Simulation summary

At the r2SCAN level, LaYIr₄ (space group F4̄3m) shows a calculated energy band gap of 0.0 eV. According to r2SCAN, B (space group P42/nnm) has a DOS(E_F) of 0.28 per eV per atom. According to HSE06, N incorporated on the O sublattice neighboring N incorporated on the O sublattice in InGaZnO₄ (IGZO) (space group P2/m) (ordered alloy) has a binding energy of the complex for Fermi energy at the conduction band edge (positive if bound) of -0.21 eV and a binding energy of the complex for neutral pair from neutral constituents (positive if bound) of -0.03 eV. According to r2SCAN+U, the (0001) surface of NiPdF6 (space group R-3) (ending in half a plane of Ni over 3 F) has an outward relaxation of surface Ni atoms relative to the slab center of -2.09 angstrom. At the r2SCAN level, Ca₃AlP₃ (space group Pnma) shows a one-dimensional r.m.s. amplitude of vibration of calcium atoms at 0 K of 0.052 angstrom, a one-dimensional r.m.s. amplitude of vibration of aluminum atoms at 0 K of 0.052 angstrom and a one-dimensional r.m.s. amplitude of vibration of phosphorus atoms at 0 K of 0.052 angstrom. According to r2SCAN shifted to the HSE06 gap, NaAgCuF₆ (space group P4₂nm) has an ordinary index n_o at 589 nm (E ⊥ c) of 2.20 and a c-axis refractive index at 589 nm of 2.16. At the r2SCAN level, ScRuRhAl (space group Pmmm) shows a L* of 72, a CIELAB a* of -1, a b* (CIELAB color) of 1 and a C*_ab of 1. According to r2SCAN+U, Ni₅Te₂O₁₂ (space group C2) has an AFM–PM transition temperature T_N of 22 K, a magnetic transition temperature from mean-field theory (MFT) of 105 K, a Curie–Weiss temperature of -55 K, a total magnon bandwidth W_mag of 33 meV and a maximum spin-wave velocity of 5.6 km s⁻¹. At the r2SCAN level, Lu₂ZnO₄ (space group Fd3̄m) shows a magnetic moment per atom of 0.0 Bohr magnetons per atom. At the PBEsol level, Zr₄W (space group I4/m) (in the unit cell of Ta₄W) (remark: without LO-TO splitting) shows a highest phonon wavenumber at q = 0 (without LO–TO splitting) of 234 1/cm. At the rev-vdW-DF2 level, Hf4SnSe6Te4 (space group P3m1) shows a cell volume per atom of 27 A^3/atom. At the r2SCAN level, Zr substituting for Nb (8-fold site) in Nb4Mo3Cr (space group P4/mmm) (1 in 16) shows a lattice parameter a of 3.196 angstrom, a lattice parameter c of 12.77 angstrom, an average bond length at the dopant site (8 nearest neighbors) of 2.812 angstrom and a relative change in volume per atom of 0.582 %.